Calculated properties

Sc2HfRu3 intermetallic in P-3m1, No. 164 by r2SCAN meta-GGA -> energy above the convex hull 1 meV/atom, cohesive energy of the solid 6.25 eV/atom, D(EF) 0.55 per eV per atom, bare electronic specific heat coefficient γ 7.80 mJ/(mol K²), volumetric mass density 9.63 g/cm3, formation energy per atom including spin-orbit coupling -0.698 eV/atom